Calculated properties

CoNi2 (Immm) by r2SCAN meta-GGA -> local magnetic moment on Co 2.03 Bohr magnetons, local magnetic moment on Ni 0.75 Bohr magnetons
V2MoMn (Fm-3m) by r2SCAN meta-GGA -> local magnetic moment on V -1.23 Bohr magnetons, local magnetic moment on Mo 0.60 Bohr magnetons, local magnetic moment on Mn 2.62 Bohr magnetons
IrPd8Pt2 (C2/m) by r2SCAN meta-GGA -> local magnetic moment on Ir 1.06 Bohr magnetons, local magnetic moment on Pt 0.36 Bohr magnetons
SrMnPuO6 (P-31c) by r2SCAN+U -> local magnetic moment on Mn 2.59 Bohr magnetons, local magnetic moment on Pu 2.18 Bohr magnetons
FeHC5O4 (C2/m) by r2SCAN meta-GGA -> local magnetic moment on Fe 3.44 Bohr magnetons
iron germanide (I4/mmm) by r2SCAN meta-GGA -> local magnetic moment on Fe 2.55 Bohr magnetons, local magnetic moment on Ge -0.06 Bohr magnetons [experimental value: FeGe (hexagonal, P6/mmm): ordered moment 1.67 μB (for Fe, 4.2 K)]
USiSe (I4/mmm) by r2SCAN meta-GGA -> local magnetic moment on U 2.03 Bohr magnetons, local magnetic moment on Si -0.05 Bohr magnetons, local magnetic moment on Se -0.06 Bohr magnetons
V5MoRu4 (P4/mmm) by r2SCAN meta-GGA -> local magnetic moment on Mo -0.17 Bohr magnetons
Ti2CoCu (P4/mmm) by r2SCAN meta-GGA -> local magnetic moment on Ti 0.52 Bohr magnetons, local magnetic moment on Co -1.56 Bohr magnetons, local magnetic moment on Cu 0.10 Bohr magnetons
BeCrSnF6 (P1) by r2SCAN+U+rVV10 -> local magnetic moment on Cr 3.08 Bohr magnetons
C8H8CuN10O4 (P21/c) by r2SCAN+rVV10 -> local magnetic moment on Cu 0.69 Bohr magnetons
Sr8InGa2 (C2/m) by r2SCAN meta-GGA -> local magnetic moment on In -0.16 Bohr magnetons, local magnetic moment on Ga -0.06 Bohr magnetons
Ag3IrF7 (Cm) by r2SCAN meta-GGA -> local magnetic moment on Ir 0.47 Bohr magnetons
Ni9CuZn2 (P4/mmm) by r2SCAN meta-GGA -> local magnetic moment on Cu 0.06 Bohr magnetons
Fe4Ni15Al (P4/mmm) by r2SCAN meta-GGA -> local magnetic moment on Al -0.04 Bohr magnetons
manganese metavanadate (C2/m) by r2SCAN+U -> local magnetic moment on Mn 4.10 Bohr magnetons, local magnetic moment on V 0.13 Bohr magnetons
LiRaVF6 (C2) by r2SCAN+U -> local magnetic moment on V 1.53 Bohr magnetons
CoVSe2 (P-4m2) by r2SCAN+rVV10 -> local magnetic moment on Co 1.73 Bohr magnetons, local magnetic moment on V -1.55 Bohr magnetons, local magnetic moment on Se 0.08 Bohr magnetons
Rb3Pb2US6 (C2/m) by r2SCAN+rVV10 -> local magnetic moment on U 1.21 Bohr magnetons
CrV2Te6 (C2/m) by r2SCAN+rVV10 -> local magnetic moment on V 1.53 Bohr magnetons, local magnetic moment on Cr 2.98 Bohr magnetons
MnIrAsO6 (P-31c) by r2SCAN+U -> local magnetic moment on Mn 4.13 Bohr magnetons, local magnetic moment on Ir -0.68 Bohr magnetons, local magnetic moment on O -0.10 Bohr magnetons
Na3Ac2PuTe6 (C2/m) by r2SCAN+rVV10 -> local magnetic moment on Pu 4.98 Bohr magnetons
Ni2RhS4 (Imma) by r2SCAN meta-GGA -> local magnetic moment on Rh 0.05 Bohr magnetons
K2U2HfSe6 (C2/m) by r2SCAN+rVV10 -> local magnetic moment on U 2.57 Bohr magnetons, local magnetic moment on Hf 0.13 Bohr magnetons
MnRh2Cu (P4/mmm) by r2SCAN meta-GGA -> local magnetic moment on Mn 3.61 Bohr magnetons, local magnetic moment on Rh 0.18 Bohr magnetons, local magnetic moment on Cu 0.14 Bohr magnetons
BiMg2MnO6 (R3) by r2SCAN meta-GGA -> local magnetic moment on Bi -0.08 Bohr magnetons, local magnetic moment on Mn 2.41 Bohr magnetons
CsReBr6 (C2/c) by r2SCAN+rVV10 -> local magnetic moment on Re 1.42 Bohr magnetons